NbRhSi (Pnma) | r2SCAN meta-GGA | vibrational entropy (50 K): 3.6 J/(mol K) | vibrational entropy (100 K): 18.6 J/(mol K) | vibrational entropy (200 K): 50.7 J/(mol K) | vibrational entropy (298 K): 75.6 J/(mol K) | vibrational entropy (600 K): 124.2 J/(mol K) | vibrational entropy (1000 K): 161.7 J/(mol K)
Y3Au2Al (P4/mmm) | r2SCAN meta-GGA | energy above hull: 41 meV/atom | cohesive energy: 4.56 eV/atom | states at Fermi level: 0.48 per eV per atom | unenhanced Sommerfeld coefficient: 6.84 mJ/(mol K²) | density: 8.19 g/cm³ | formation energy with spin-orbit coupling: -0.777 eV/atom
RhPt2 (I4/mmm) | r2SCAN meta-GGA | energy above hull: 0.0 meV/atom | cohesive energy: 5.63 eV/atom | states at Fermi level: 1.03 per eV per atom | unenhanced Sommerfeld coefficient: 7.32 mJ/(mol K²) | density: 18.28 g/cm³ | formation energy with spin-orbit coupling: -0.027 eV/atom
Ni3AuO (Pm-3m) | r2SCAN meta-GGA | energy above hull: 209 meV/atom | cohesive energy: 4.30 eV/atom | states at Fermi level: 0.57 per eV per atom | unenhanced Sommerfeld coefficient: 6.75 mJ/(mol K²) | density: 11.19 g/cm³ | formation energy with spin-orbit coupling: -0.264 eV/atom
Y6MgZn2 (Immm) | r2SCAN meta-GGA | energy above hull: 39 meV/atom | cohesive energy: 3.43 eV/atom | states at Fermi level: 0.87 per eV per atom | unenhanced Sommerfeld coefficient: 18.45 mJ/(mol K²) | density: 4.55 g/cm³
PtPdNiGa (Pmmm) | PBEsol+DMFT | electronic heat capacity coefficient γ: 21.420 mJ/(mol K²)
tetragonal lanthanum dicarbide (LaC2) (I4/mmm) | PBEsol, quasi-harmonic to first order, at constant pressure, with the electrons' part, if any | heat capacity at constant pressure at 300 K by PBEsol: 60.0 J/(mol K)
tantalum pentoxide (Ta2O5) (Pmmn) | r2SCAN meta-GGA | isochoric heat capacity (50 K): 21.0 J/(mol K) | isochoric heat capacity (100 K): 58.8 J/(mol K) | isochoric heat capacity (200 K): 107.8 J/(mol K) | isochoric heat capacity (298 K): 132.3 J/(mol K) | isochoric heat capacity (600 K): 160.3 J/(mol K) | isochoric heat capacity (1000 K): 168.7 J/(mol K) [experimental value: Ta2O5 (phase not stated): heat capacity 135 J/(mol K) (300 K, crystalline material)]
Au4Al with Ni on 2 of 16 Au sites and In on 1 of 4 Al sites | r2SCAN meta-GGA | volume change on forming from the elements: -2.79 % | heat of formation: -0.1746 eV/atom | energy above competing phases: 0.0423 eV/atom
Ca3Cu2Al2 (Pbcm) | r2SCAN meta-GGA | energy above hull: 17 meV/atom | cohesive energy: 3.27 eV/atom | states at Fermi level: 0.49 per eV per atom | unenhanced Sommerfeld coefficient: 8.05 mJ/(mol K²) | density: 3.12 g/cm³
CaHgSi (Cmcm) | r2SCAN meta-GGA | energy above hull: 15 meV/atom | cohesive energy: 2.87 eV/atom | states at Fermi level: 0.32 per eV per atom | unenhanced Sommerfeld coefficient: 2.28 mJ/(mol K²) | density: 6.40 g/cm³ | formation energy with spin-orbit coupling: -0.483 eV/atom
Ni2AuZn (I4/mmm), -1.5% (001) biaxial strain | PBEsol+DMFT | electronic heat capacity coefficient γ: 12.708 mJ/(mol K²)
HfV3P2 (I4mm) | PBEsol+DMFT | electronic heat capacity coefficient γ: 15.858 mJ/(mol K²)
CsSb2S4 (P-1) | r2SCAN+rVV10 | vibrational entropy (50 K): 47.6 J/(mol K) | vibrational entropy (100 K): 111.3 J/(mol K) | vibrational entropy (200 K): 204.4 J/(mol K) | vibrational entropy (298 K): 267.4 J/(mol K) | vibrational entropy (600 K): 385.0 J/(mol K) | vibrational entropy (1000 K): 473.2 J/(mol K)
Ta3V2W (Cmmm) | r2SCAN meta-GGA | energy above hull: 88 meV/atom | cohesive energy: 6.90 eV/atom | states at Fermi level: 0.87 per eV per atom | unenhanced Sommerfeld coefficient: 12.30 mJ/(mol K²) | density: 14.02 g/cm³ | formation energy with spin-orbit coupling: -0.044 eV/atom
Y2Zn15Ga2 (R-3m) | r2SCAN meta-GGA | energy above hull: 11 meV/atom | cohesive energy: 2.17 eV/atom | states at Fermi level: 0.21 per eV per atom | unenhanced Sommerfeld coefficient: 9.5 mJ/(mol K²) | density: 7.24 g/cm³